r2SCAN+rVV10 gives GeTe4 [I-42d] a net magnetisation of 0.00 μB per formula unit.
hybrid DFT (HSE06) gives Ba3Ho4O9 (barium holmium oxide) [R3, No. 146] (remark: 4f moments left out) a net magnetisation of 0.00 μB per formula unit.
HISS gives intermetallic NiIr3Co4 [C222, No. 21] (remark: another spin order may be lower) a net magnetisation of 10.60 μB per formula unit.
r2SCAN+rVV10 gives Ba2MgAs2 (barium magnesium arsenide) [Ibam, No. 72] a net magnetisation of 0.00 μB per formula unit.
r2SCAN+rVV10 gives Cr4Sb2P3 [Pmn2_1, No. 31] a net magnetisation of 3.05 μB per formula unit.
hybrid DFT (HSE06) predicts that CuSbF6 [R-3] has a net magnetisation of 0.04 μB per formula unit.
DFT (LDA) gives Sc6CuP2 (scandium copper phosphide) [P-62m, No. 189] a net magnetisation of 0.00 μB per formula unit.
r2SCAN+rVV10 gives chalcopyrite AgInS2 a net magnetisation of 0.00 μB per formula unit.
DFT (r2SCAN) gives intermetallic Ti5Au6Zn [Immm, No. 71] a net magnetisation of 5.49 μB per formula unit.
PBE+U gives La3Cr5TiO14 (lanthanum chromium titanium oxide) [P321, No. 150] (remark: another spin order may be lower) a net magnetisation of 15.00 μB per formula unit.
DFT-PBE predicts that MoCo2As12 (molybdenum cobalt arsenide) [C2/c, No. 15] has a net magnetisation of 0.00 μB per formula unit.
DFT-PBEsol gives Ag2MnGaSe4 (silver manganese gallium selenide) [Aem2, No. 39] (remark: another spin order may be lower) a net magnetisation of 4.12 μB per formula unit.
DFT (r2SCAN) gives NpP (neptunium phosphide) [Pm-3m, No. 221] (remark: another spin order may be lower) a net magnetisation of 3.94 μB per formula unit.
DFT (r2SCAN) gives intermetallic NiIn5 [Pmma, No. 51] a net magnetisation of 0.00 μB per formula unit.
DFT (r2SCAN) predicts that Sm2Mn2AlGe2Si [Amm2, No. 38] (remark: 4f moments left out) has a net magnetisation of 0.00 μB per formula unit.
DFT (r2SCAN) gives PdInF5 (palladium indium fluoride) [P6_3/mmc, No. 194] a net magnetisation of 0.00 μB per formula unit.